DFT results

Within r²SCAN, the (010) surface of Y5Al4 [C2/m] (ending in Y5Al4 over Y5Al4) is found to have a vertical relaxation of surface aluminum (negative towards the centre of the slab) of -0.16 Å.
the YbSn(101) surface [P4/mmm] (terminated by YbSn over YbSn) was studied in r²SCAN, where its vertical relaxation of surface tin (negative towards the centre of the slab) equals 0.07 Å and its vertical relaxation of surface ytterbium (negative towards the centre of the slab) equals -0.04 Å.
the Sr5Sn3(112) surface [I4/mcm] (terminated by half a layer of Sr over Sr) was studied in r²SCAN, where its vertical relaxation of surface strontium (negative towards the centre of the slab) equals -0.33 Å.
The (010) surface of LiSrP3O9 [P-1] (ending in O over O, O and P) was studied in r²SCAN, where its vertical relaxation of surface oxygen (negative towards the centre of the slab) equals 0.04 Å.
The (110) surface of GdMg3 [Fm-3m] (ending in GdMg3 over GdMg3) was studied in r²SCAN, where its vertical relaxation of surface gadolinium (negative towards the centre of the slab) equals -0.15 Å.
The (100) surface of ZrMnGe [Pnma] (ending in Zr over Mn) was studied in r²SCAN, where its vertical relaxation of surface zirconium (negative towards the centre of the slab) equals -0.27 Å.
The (0001) surface of Ti6Sn2N [P-3m1] (ending in Ti3Sn over N) was studied in r²SCAN, where its vertical relaxation of surface tin (negative towards the centre of the slab) equals 0.29 Å and its vertical relaxation of surface titanium (negative towards the centre of the slab) equals -0.06 Å.
Within r2SCAN+U+rVV10, the CoMoTeO6(001) surface [P2_12_12] (terminated by 2 O over Mo) is found to have a vertical relaxation of surface oxygen (negative towards the centre of the slab) of 0.00 Å.
Within r2SCAN+rVV10, the (01-11) surface of GaGeSb [P-3m1] (ending in GaGeSb over GaGeSb) is found to have a vertical relaxation of surface gallium (negative towards the centre of the slab) of -0.47 Å, a vertical relaxation of surface antimony (negative towards the centre of the slab) of 0.38 Å and a vertical relaxation of surface germanium (negative towards the centre of the slab) of 0.02 Å.
Within r²SCAN, the CuAgZn2(100) surface [P4/mmm] (terminated by half a layer of Zn over CuAg) is found to have a vertical relaxation of surface zinc (negative towards the centre of the slab) of -0.26 Å.
the Tl2CO3(001) surface [C2/m] (terminated by O over Tl) was studied in r2SCAN+rVV10, where its vertical relaxation of surface oxygen (negative towards the centre of the slab) equals -0.24 Å.
Within r2SCAN+rVV10, the (20-1) surface of PdSiSe3 [C2/m] (ending in Se over Pd) is found to have a vertical relaxation of surface selenium (negative towards the centre of the slab) of 0.01 Å.
Within r²SCAN, the Na2UO4(100) surface [Pbam] (terminated by O over O and Na) is found to have a vertical relaxation of surface oxygen (negative towards the centre of the slab) of -0.13 Å.
the TaSi2(101) surface [I4/mmm] (terminated by Si over Ta) was studied in r²SCAN, where its vertical relaxation of surface silicon (negative towards the centre of the slab) equals -0.22 Å.
The (110) surface of ThTe2I2 [C2/m] (ending in I over Te) was studied in r2SCAN+rVV10, where its vertical relaxation of surface iodine (negative towards the centre of the slab) equals 0.09 Å.
the LaF3(10-10) surface [P-3c1] (terminated by F over LaF, F and F) was studied in r²SCAN, where its vertical relaxation of surface fluorine (negative towards the centre of the slab) equals 0.50 Å.